Q: What does BEEF-vdW give for Co₂SiGe (space group Cm)?
A: The unit cell volume is 202.5 Å³ and the number of formula units Z is 4.

Q: What does PET-OMat-S (machine-learned potential) give for AuSn2Sb (space group R-3m)?
A: The unit cell volume (hexagonal axes, Z = 3) is 318.1 Å³.

Q: What does r2SCAN+D4 give for As₄OS₃·H₂O (space group P1)?
A: The unit cell volume is 218.7 Å³ and the number of atoms in the cell is 11.

Task: estimate the r2SCAN result for W₈V (space group I4/mmm).
Answer: unit cell volume (Z = 2) 281.3 Å³